[r2SCAN+rVV10] monolayer WSi2N4 on Ta(110): unrelaxed work of separation W_sep = 0.360 J/m^2, height of the monolayer above the substrate surface = 3.661 Å, work function Φ of the contact = 4.951 eV, vacuum level with the sheet relative to that without it = -0.835 eV
[r2SCAN+rVV10] single-layer SnS contacted by ZrSiSe: unrelaxed work of separation W_sep = 0.331 J/m^2, height of the monolayer above the substrate surface = 3.21 Å, work function Φ of the contact = 4.89 eV, vacuum level with the sheet relative to that without it = -0.139 eV
[r2SCAN+rVV10] single-layer WSi2N4 contacted by Ru(11-20): unrelaxed work of separation W_sep = 0.864 J/m^2, height of the monolayer above the substrate surface = 2.28 Å, work function Φ of the contact = 4.438 eV, vacuum level with the sheet relative to that without it = -0.966 eV
[r2SCAN+rVV10] single-layer InSe contacted by AuAl2(111): unrelaxed work of separation W_sep = 0.504 J/m^2, height of the monolayer above the substrate surface = 2.61 Å, work function Φ of the contact = 4.42 eV, vacuum level with the sheet relative to that without it = -0.0610 eV
[r2SCAN+rVV10] monolayer PbI2 on PdTe2: unrelaxed work of separation W_sep = 0.195 J/m^2, height of the monolayer above the substrate surface = 3.66 Å, work function Φ of the contact = 4.796 eV, vacuum level with the sheet relative to that without it = -0.138 eV
[r2SCAN+rVV10] single-layer MoTe2 contacted by Al(111): unrelaxed work of separation W_sep = 0.424 J/m^2, height of the monolayer above the substrate surface = 3.26 Å, work function Φ of the contact = 4.04 eV
[r2SCAN+rVV10] single-layer α-In2Se3 (tetrahedral In down) contacted by In(101): unrelaxed work of separation W_sep = 0.333 J/m^2, height of the monolayer above the substrate surface = 3.287 Å, work function Φ of the contact = 3.957 eV, vacuum level with the sheet relative to that without it = 1.564 eV
[r2SCAN+rVV10] single-layer phosphorene contacted by Cu(100): unrelaxed work of separation W_sep = 1.57 J/m^2, height of the monolayer above the substrate surface = 2.13 Å, work function Φ of the contact = 4.66 eV, vacuum level with the sheet relative to that without it = -0.0892 eV
[r2SCAN+rVV10] monolayer GeS on Td-MoTe2: unrelaxed work of separation W_sep = 0.311 J/m^2, height of the monolayer above the substrate surface = 3.178 Å, work function Φ of the contact = 4.787 eV, vacuum level with the sheet relative to that without it = 0.049 eV
[r2SCAN+rVV10] single-layer HfS2 contacted by TiS2: unrelaxed work of separation W_sep = 0.245 J/m^2, height of the monolayer above the substrate surface = 3.265 Å, work function Φ of the contact = 5.900 eV, vacuum level with the sheet relative to that without it = -0.074 eV
[r2SCAN+rVV10] single-layer MoSSe (Se side down) contacted by Tl(10-10): unrelaxed work of separation W_sep = 0.418 J/m^2, height of the monolayer above the substrate surface = 3.07 Å, work function Φ of the contact = 3.65 eV, vacuum level with the sheet relative to that without it = 1.21 eV
[r2SCAN+rVV10] single-layer SnSe contacted by Ta(110) (remark: the sheet didn't stay whole): unrelaxed work of separation W_sep = 4.19 J/m^2, height of the monolayer above the substrate surface = 2.36 Å, work function Φ of the contact = 4.91 eV, vacuum level with the sheet relative to that without it = -0.413 eV
[r2SCAN+rVV10] single-layer SnO contacted by Pd(100) (remark: the sheet didn't stay whole): unrelaxed work of separation W_sep = 2.57 J/m^2, height of the monolayer above the substrate surface = 2.08 Å, work function Φ of the contact = 5.14 eV, vacuum level with the sheet relative to that without it = -0.857 eV
[r2SCAN+rVV10] single-layer PdSe2 contacted by Cu(100) (remark: the sheet didn't stay whole): unrelaxed work of separation W_sep = 1.977 J/m^2, height of the monolayer above the substrate surface = 1.866 Å, work function Φ of the contact = 4.592 eV, vacuum level with the sheet relative to that without it = 0.529 eV
[r2SCAN+rVV10] monolayer antimonene on Ti2CCl2: unrelaxed work of separation W_sep = 0.212 J/m^2, height of the monolayer above the substrate surface = 3.64 Å, work function Φ of the contact = 4.37 eV, vacuum level with the sheet relative to that without it = 0.0776 eV
[r2SCAN+rVV10] single-layer phosphorene contacted by In(001): unrelaxed work of separation W_sep = 0.450 J/m^2, height of the monolayer above the substrate surface = 3.15 Å, work function Φ of the contact = 4.05 eV, vacuum level with the sheet relative to that without it = 0.295 eV
[r2SCAN+rVV10] monolayer SnS on Sc(10-10) (remark: the sheet didn't stay whole): unrelaxed work of separation W_sep = 4.399 J/m^2, work function Φ of the contact = 3.655 eV, vacuum level with the sheet relative to that without it = 0.366 eV
[r2SCAN+rVV10] single-layer MoTe2 contacted by Pt(111): unrelaxed work of separation W_sep = 1.45 J/m^2, height of the monolayer above the substrate surface = 2.50 Å, work function Φ of the contact = 5.84 eV, vacuum level with the sheet relative to that without it = -1.36 eV
[r2SCAN+rVV10] single-layer PtS2 contacted by HfTe2: unrelaxed work of separation W_sep = 0.244 J/m^2, height of the monolayer above the substrate surface = 3.49 Å, work function Φ of the contact = 4.87 eV, vacuum level with the sheet relative to that without it = 0.0983 eV
[r2SCAN+rVV10] single-layer SnO contacted by AuAl2(111) (remark: the sheet didn't stay whole): unrelaxed work of separation W_sep = 0.916 J/m^2, height of the monolayer above the substrate surface = 2.59 Å, work function Φ of the contact = 4.47 eV
[r2SCAN+rVV10] single-layer α-In2Se3 (tetrahedral In down) contacted by Nb(110) (remark: the sheet didn't stay whole): unrelaxed work of separation W_sep = 5.12 J/m^2, height of the monolayer above the substrate surface = 1.95 Å, work function Φ of the contact = 4.70 eV, vacuum level with the sheet relative to that without it = 0.395 eV